crystal & symmetry & method & result \\
\hline
TiNbCu4Al2 & Pmm2 & PET-OMat-S (machine-learned potential) & conventional cell volume 113.5 Å³; number of atoms in the cell 8; volume per atom 14.19 Å³ \\
CrNaSi$_2$O$_6$ & C2/c & rev-vdW-DF2 & conventional cell volume 424.0 Å³; number of formula units Z 4 \\